Calculated properties

| Formula | Symmetry | Functional | Result |
|---|---|---|---|
| IIr2La4 | R-3m, #166 | r2SCAN+D4 | cell volume V (hexagonal axes, 21 atoms) 693.2 Å³ |
| LaPo | Fm-3m, #225 | r2SCAN+rVV10+SOC | volume of the conventional unit cell 288.7 Å³; number of formula units Z 4; volume per atom 36.08 Å³ |
| As2B5P2Sb | Imm2, #44 | SCAN | unit cell volume 272.1 Å³; number of atoms in the cell 20; volume per atom 13.60 Å³ |
| O4TiZr | Pc, #7 | r2SCAN | cell volume (12 atoms) 131.5 Å³ |